EuNpN3 (Imma)
functional: DFT (r2SCAN)
maximum ρλ over the transport axes: 37.7 ×10⁻¹⁶ Ω m²
current spin polarization: 46 %

MnAu$_6$Ga (C2/m)
functional: DFT (r2SCAN)
maximum ρλ over the transport axes: 16.6 ×10⁻¹⁶ Ω m²
current spin polarization: 36 %

Zr$_5$Ir$_3$ (P6$_3$/mcm)
functional: DFT (r2SCAN)
maximum ρλ over the transport axes: 29.9 ×10⁻¹⁶ Ω m²

YbNiC$_2$ (Amm2)
functional: DFT (r2SCAN)
maximum ρλ over the transport axes: 39.2 ×10⁻¹⁶ Ω m²
current spin polarization: 32 %

MgRh$_2$Al$_2$ (P4/mbm)
functional: DFT (r2SCAN)
maximum ρλ over the transport axes: 17.5 ×10⁻¹⁶ Ω m²

WNiP (P-62m)
functional: DFT (r2SCAN)
maximum ρλ over the transport axes: 16.2 ×10⁻¹⁶ Ω m²

Ag$_2$FeTeO$_6$ (P2$_1$/c)
functional: r2SCAN+U
maximum ρλ over the transport axes: 390 ×10⁻¹⁶ Ω m²
current spin polarization: -100 %

La8CoIrPt2 (P2/m)
functional: DFT (r2SCAN)
maximum ρλ over the transport axes: 39.5 ×10⁻¹⁶ Ω m²

Sr$_2$CaBiO$_6$ (C2/m)
functional: DFT (r2SCAN)
maximum ρλ over the transport axes: 79.9 ×10⁻¹⁶ Ω m²
current spin polarization: -100 %

La$_3$Ir$_2$Cu$_3$ (Cmcm)
functional: DFT (r2SCAN)
maximum ρλ over the transport axes: 43.5 ×10⁻¹⁶ Ω m²

Ba$_2$ZnBi$_3$ (Pmm2)
functional: r2SCAN+rVV10
maximum ρλ over the transport axes: 50.8 ×10⁻¹⁶ Ω m²

CaCu$_2$Zn$_3$ (P6/mmm)
functional: DFT (r2SCAN)
maximum ρλ over the transport axes: 12.9 ×10⁻¹⁶ Ω m²